First-principles data

When Ca2CuInS4 (I-42m) is calculated with PET-MAD-S 1.6 (machine-learned potential), the unit cell volume is 412.2 Å³ and the number of formula units Z is 2.

When RbCaH2F (P4/mmm) is calculated with CAM-B3LYP, the unit cell volume (5 atoms) is 90.99 Å³.

When CaTiH4 (R-3m) is calculated with DFT-HSE06, the unit cell volume (hexagonal axes) is 167.4 Å³ and the number of atoms in the cell is 18.

When RbZnAlBr6 (P312) is calculated with PET-OMAD-S (machine-learned potential), the unit cell volume (Z = 1) is 289.5 Å³.

We ran DFT-PBEsol on YNbO4 (C2/m) and found that its unit cell volume is 362.2 Å³ and its number of atoms in the cell is 24.

We ran DFT-r2SCAN on LiAg3I4 (I-42m) and found that its unit cell volume (Z = 2) is 557.5 Å³.

When Y3ScIn2 (Cmmm) is calculated with DFT-r2SCAN, the unit cell volume (12 atoms) is 327.0 Å³.

We ran DFT-r2SCAN on rock-salt MgTe and found that its unit cell volume (Z = 4) is 210.5 Å³.

We ran DFT-HSE06 on ScRhInAl4 (P4/mmm) and found that its unit cell volume (7 atoms) is 124.1 Å³.

When HfZr2GeO8 (Imm2) is calculated with DFT-PBE, the unit cell volume (Z = 2) is 291.6 Å³ and the volume per atom is 12.15 Å³.

We ran PET-OMat-S (machine-learned potential) on Sr2ZnCd3Al2Si2 (C2) and found that its unit cell volume is 457.1 Å³, its number of formula units Z is 2 and its volume per atom is 22.85 Å³.

We ran DFT-PBEsol on LaLuScCd3 (I4/mmm) and found that its unit cell volume is 581.5 Å³ and its number of formula units Z is 4.

When InAs (P4/nmm) is calculated with PBE+D3(BJ), the unit cell volume (Z = 2) is 93.73 Å³.

When Hg3ZrSe2Br6 (P21/c) is calculated with PET-MAD-S 1.6 (machine-learned potential), the unit cell volume is 743.4 Å³ and the number of formula units Z is 2.

When ordered GeTe0.5Se0.5 (Pmc21) is calculated with optB86b-vdW, the unit cell volume (8 atoms) is 205.3 Å³ and the volume per atom is 25.66 Å³.

We ran DFT-r2SCAN on SrCaBN2Cl (P21/m) and found that its unit cell volume (Z = 2) is 229.2 Å³.